- Hf3Pd4Bi4 (space group I-42m): DFT-r2SCAN peak electromechanical coupling k² of the shear thickness mode 0.1 %, largest effective e31 of a substrate-clamped film 0.11 C/m2, maximum piezoelectric energy-harvesting figure of merit (FOM) 0.06 GPa